Calculated properties

With PBEsol+DMFT, we obtain for NiCuSn₄ (space group P4/mmm, No. 123) a Sommerfeld coefficient γ of 4.722 mJ/(mol K²).